Simulation summary

NaHf₂As₃O₁₂ [R3̄c] by r2SCAN meta-GGA -> mn* parallel to the (001) plane 0.51 mₑ, electron effective mass along the c axis 0.69 mₑ
GaKCs₂As₂ [Ibam] by r2SCAN+rVV10 -> electron effective mass along the a axis 0.17 mₑ, electron effective mass along the c axis 0.19 mₑ, me* along b 0.23 mₑ
MgGdKTe₃ [Cmcm] by r2SCAN+rVV10 -> electron effective mass along the c axis 13 mₑ, electron effective mass along the a axis 22 mₑ
C₄H₁₄Br₂N₂ [P2₁/c] by r2SCAN+rVV10 -> conduction-band effective mass 18° off the bc-plane normal 0.64 mₑ, me* (18° from [001]) 1.1 mₑ, me* along b 1.5 mₑ
Ni₃Rb₂S₄ [Fmmm] by r2SCAN meta-GGA -> electron effective mass along the a axis 0.83 mₑ, electron effective mass along the c axis 1.7 mₑ, me* along b 2.1 mₑ
Tl₂KRbTe₂ [P3̄m1] by r2SCAN+rVV10 -> mn* parallel to the (001) plane 0.35 mₑ, electron effective mass along the c axis 1.7 mₑ
FeCr2O4 [I41/amd] by r2SCAN+U -> mn* parallel to the (001) plane 0.83 mₑ, electron effective mass along the c axis 1.4 mₑ
MnH₆S₄O₁₆ [P2₁/c] by r2SCAN+U+rVV10 -> electron effective mass in a direction tilted 18 degrees from the a axis 0.53 mₑ, me* along b 0.55 mₑ, conduction-band effective mass at 18° from the normal to the (001) plane 0.57 mₑ